First-principles data

## La5Ru2Ag [I4/mcm]
r2SCAN results
mean Bader basin volume (La): 26.7 Å³
mean Bader basin volume (Ru): 27.7 Å³
mean Bader basin volume (Ag): 36.6 Å³

## Ir2MnGa [P4/mmm]
r2SCAN results
mean Bader basin volume (Ir): 18.3 Å³
mean Bader basin volume (Mn): 9.5 Å³
mean Bader basin volume (Ga): 9.7 Å³

## Ca5Si2As2 [Cmce]
r2SCAN+rVV10 results
mean Bader basin volume (Ca): 14.9 Å³
mean Bader basin volume (Si): 36.2 Å³
mean Bader basin volume (As): 41.5 Å³

## La$_4$PtSe$_2$S [P2/m]
r2SCAN+rVV10 results
mean Bader basin volume (La): 22.8 Å³
mean Bader basin volume (Pt): 34.8 Å³
mean Bader basin volume (Se): 32.9 Å³
mean Bader basin volume (S): 28.8 Å³

## PbMgNiO4 [Imma]
r2SCAN+U results
mean Bader basin volume (Pb): 13.3 Å³
mean Bader basin volume (Mg): 5.6 Å³
mean Bader basin volume (Ni): 9.0 Å³
mean Bader basin volume (O): 14.4 Å³

## Ba$_6$RhN$_2$I$_3$ [C2/m]
r2SCAN+rVV10 results
mean Bader basin volume (Ba): 28.4 Å³
mean Bader basin volume (Rh): 36.1 Å³
mean Bader basin volume (N): 22.2 Å³
mean Bader basin volume (I): 47.9 Å³

## SrCoOSe [P6$_3$mc]
r2SCAN results
mean Bader basin volume (Sr): 18.1 Å³
mean Bader basin volume (Co): 13.8 Å³
mean Bader basin volume (O): 17.3 Å³
mean Bader basin volume (Se): 30.9 Å³

## C15H14Br2O4 [P-1]
r2SCAN+rVV10 results
mean Bader basin volume (C): 8.6 Å³
mean Bader basin volume (H): 6.6 Å³
mean Bader basin volume (O): 15.0 Å³
mean Bader basin volume (Br): 34.5 Å³

## Ir2FeGa [P4/mmm]
r2SCAN results
mean Bader basin volume (Ir): 17.9 Å³
mean Bader basin volume (Fe): 9.3 Å³
mean Bader basin volume (Ga): 9.7 Å³

## Cr$_4$GeTe$_8$ [F-43m]
r2SCAN+rVV10 results
mean Bader basin volume (Cr): 12.2 Å³
mean Bader basin volume (Ge): 22.8 Å³
mean Bader basin volume (Te): 36.0 Å³

## BaOsO$_4$Br [C2/m]
r2SCAN+rVV10 results
mean Bader basin volume (Ba): 25.2 Å³
mean Bader basin volume (Os): 13.0 Å³
mean Bader basin volume (O): 17.9 Å³
mean Bader basin volume (Br): 40.8 Å³

## AgMn$_3$I$_8$ [C2/m]
r2SCAN+U+rVV10 results
mean Bader basin volume (Ag): 19.2 Å³
mean Bader basin volume (Mn): 13.4 Å³
mean Bader basin volume (I): 42.9 Å³

## Y$_2$NbRu$_5$Si$_2$ [P4/mbm]
r2SCAN results
mean Bader basin volume (Y): 13.7 Å³
mean Bader basin volume (Nb): 14.0 Å³
mean Bader basin volume (Ru): 19.7 Å³
mean Bader basin volume (Si): 10.9 Å³

## BiNaCs2Br6 [P2_1/c, No. 14]
r2SCAN+rVV10 results
mean Bader basin volume (Cs): 40.6 Å³
mean Bader basin volume (Na): 9.2 Å³
mean Bader basin volume (Bi): 21.3 Å³
mean Bader basin volume (Br): 41.8 Å³

## CrMnAlC [P-3m1]
r2SCAN results
mean Bader basin volume (Cr): 11.6 Å³
mean Bader basin volume (Mn): 11.1 Å³
mean Bader basin volume (Al): 12.4 Å³
mean Bader basin volume (C): 9.1 Å³

## MgV3O4F4 [Pm]
r2SCAN+U results
mean Bader basin volume (Mg): 4.5 Å³
mean Bader basin volume (V): 7.8 Å³
mean Bader basin volume (O): 13.5 Å³
mean Bader basin volume (F): 14.4 Å³

## Ca$_2$IrZn$_7$ [P-4m2]
r2SCAN results
mean Bader basin volume (Ca): 14.0 Å³
mean Bader basin volume (Ir): 25.2 Å³
mean Bader basin volume (Zn): 18.1 Å³

## Ra$_3$Ta$_2$O$_8$ [R-3m]
r2SCAN results
mean Bader basin volume (Ra): 27.3 Å³
mean Bader basin volume (Ta): 11.7 Å³
mean Bader basin volume (O): 17.0 Å³

## W$_2$Mo [Fmmm]
r2SCAN results
mean Bader basin volume (W): 16.2 Å³
mean Bader basin volume (Mo): 15.1 Å³

## La8Rh3IrAu4 [R-3m]
r2SCAN results
mean Bader basin volume (La): 22.9 Å³
mean Bader basin volume (Rh): 30.0 Å³
mean Bader basin volume (Ir): 31.9 Å³
mean Bader basin volume (Au): 34.6 Å³

## Fr$_2$Li$_2$SiO$_4$ [P-1]
r2SCAN results
mean Bader basin volume (Fr): 35.9 Å³
mean Bader basin volume (Li): 3.1 Å³
mean Bader basin volume (Si): 2.9 Å³
mean Bader basin volume (O): 17.8 Å³

## Y$_2$CoB$_{10}$ [Pbam]
r2SCAN results
mean Bader basin volume (Y): 13.8 Å³
mean Bader basin volume (Co): 10.9 Å³
mean Bader basin volume (B): 8.8 Å³

## Ti$_4$Ni$_2$Ga$_5$ [P2/m]
r2SCAN results
mean Bader basin volume (Ti): 10.8 Å³
mean Bader basin volume (Ni): 14.9 Å³
mean Bader basin volume (Ga): 17.9 Å³

## Zr2FeP2 [C2/m]
r2SCAN results
mean Bader basin volume (Zr): 13.4 Å³
mean Bader basin volume (Fe): 12.3 Å³
mean Bader basin volume (P): 20.8 Å³